We ran vdW-DF3-opt2 on tetragonal Sn₃Si₇ (I-4m2, #119) and found that its mean atomic volume is 24.3 Å³/atom. When Sr2ZnMoO6 (Fm-3m) is calculated with DFT-r2SCAN, the energy above the hull (EAH) is 13 meV/atom, the cohesion energy is 5.36 eV/atom and the volumetric mass density is 5.77 g cm⁻³. When orthorhombic Ta₂N₃F (Amm2, #38) is calculated with DFT-r2SCAN, the negative of the reaction energy with solid Cu is 0.00 eV per Cu atom and the mass of Cu taken up in step 1 relative to initial sample mass is 0.0 %. Experimentally, CdTe (sphalerite, F-43m) has a thermal conductivity of 5.85 W/(m K) (300 K). When CdTe (P63mc) is calculated with DFT-HSE06, the BTE-calculated a-axis lattice thermal conductivity κ_L at T = 300 K at the HSE06 level is 5.21 W/(m·K), the κ_ph,b (300 K, HSE06 BTE) is 5.21 W/(m·K), the lattice thermal conductivity along the c axis at 300 K (BTE, HSE06) is 4.67 W/(m·K), the Λ_50 at 300 K (phonon BTE, HSE06) is 177.6 nm, the Tr(κ_L)/3 of the isotope-pure crystal at 300 K from the phonon Boltzmann equation with HSE06 is 5.10 W/(m·K) and the Γ_4ph/Γ_total of heat-carrying modes (300 K, BTE, HSE06) is 21.8 %. We ran r2SCAN+SOC on orthorhombic AgBiSeF₂ (Cmcm, #63) and found that its VB spin splitting is 0.00 meV, its VB spin-splitting coefficient α is 0.00 eV Å, its energy separation of the spin-split conduction bands is 0.00 meV and its conduction-band spin-splitting coefficient α is 0.00 eV Å. We ran r2SCAN+SOC on electrons in CsB9H14 (P-1) and found that its (S²σ/τ)_max at T = 300 K is 7.9 ×10¹⁰ W/(m K² s), its (S²σ/τ)_max at T = 600 K is 11 ×10¹⁰ W/(m K² s) and its (S²σ/τ)_max at T = 900 K is 11 ×10¹⁰ W/(m K² s). We ran DFT-PBEsol on trigonal RbGeSbBr₆ (P312, #149) (+2% uniaxial strain along [0001]) and found that its minimum optical phonon frequency ω_min at the Γ point (imaginary modes negative) is 16.26 cm-1, its average high-frequency dielectric constant is 4.027, its long-wavelength refractive index n_∞ averaged over polarisation directions is 2.007 and its birefringence n_∥ − n_⊥ relative to the optic axis is -0.332. When tetragonal Hf₂RuIn (P4/mmm, #123) is calculated with DFT-r2SCAN, the Hf-5d N(E_F) per eV per Hf atom is 0.93, the Ru-4d N(E_F) per eV per Ru atom is 0.34, the In-5s N(E_F) per eV per In atom is 0.011 and the In-5p N(E_F) per eV per In atom is 0.20.